compound & symmetry & case & method & remark & result \\
\hline
Ti$_{4}$C$_{3}$As & R$\bar{3}$m & - & PBEsol+DMFT & - & Sommerfeld coefficient γ 7.176 mJ/(mol K²) \\
Ti$_{5}$Co$_{7}$ intermetallic & P$\bar{3}$m1 & (10$\bar{1}$0)-oriented surface, 8.2 Å thick film & PBEsol+DMFT & - & Sommerfeld coefficient γ 59.66 mJ/(mol K²) \\
Co-substituted Cu$_{3}$Sb (4 of 18 Cu sites) & - & - & r2SCAN meta-GGA & it fails the test of stability & relative volume of formation -13.1 %; formation enthalpy 0.138 eV/atom; energy relative to competing phases 0.19 eV/atom \\
Y2ScPd9 & P4/mmm & - & r2SCAN meta-GGA & - & distance to the convex hull 4 meV atom⁻¹; cohesive energy per atom 4.97 eV/atom; total density of states (TDOS) at E$_{F}$ 0.42 per eV per atom; bare linear specific-heat coefficient γ$_{b}$ 11.9 mJ/(mol K²); theoretical density 9.79 g/cm^3 \\